Computed values

Compound; Symmetry; Theory; Elastic constant C11 [GPa]; Elastic constant C12 [GPa]; Elastic constant C13 [GPa]; Elastic constant C22 [GPa]; Elastic constant C23 [GPa]; Elastic constant C33 [GPa]
C10H15LiO2S; P-1, #2; r2SCAN+rVV10; 19.0; 6.6; 11.4; 20.6; 6.2; 12.8